Calculated properties

We ran GGA-PBEsol on Ta8CoSi3 (space group P422) and found that its cell volume V (12 atoms) is 188.2 Å³.
We ran MACE-MPA-0+D3(BJ) (machine-learned potential) on Sr<sub>2</sub>HfSe<sub>4</sub> (space group P2<sub>1</sub>/m, no. 11) and found that its cell volume V (14 atoms) is 413.4 Å³.
We ran r²SCAN on HfSnO4 (space group Cmmm) and found that its cell volume V is 148.2 Å³ and its number of formula units Z is 2.
We ran r²SCANh on KY<sub>2</sub>PS<sub>2</sub> (space group P-3m1, no. 164) and found that its cell volume V (6 atoms) is 149.4 Å³.
When Li<sub>2</sub>PbBiCl<sub>8</sub> (space group P2/m, no. 10) is calculated with r²SCAN+rVV10, the cell volume V is 301.3 Å³, the number of atoms in the cell is 12 and the volume per atom is 25.11 Å³.
When HfTiZr<sub>2</sub>O<sub>8</sub> (space group P1, no. 1) is calculated with LDA, the cell volume V is 129.6 Å³, the number of formula units Z is 1 and the volume per atom is 10.80 Å³.
When Hf<sub>3</sub>ZrMn<sub>4</sub>Rh<sub>4</sub>Ge<sub>4</sub> (space group P-43m, no. 215) is calculated with SevenNet-l3i5 (machine-learned potential), the cell volume V is 237.7 Å³ and the number of formula units Z is 1.
We ran SCAN+rVV10 on LuIn2 (space group P6/mmm) and found that its cell volume V (3 atoms) is 70.24 Å³.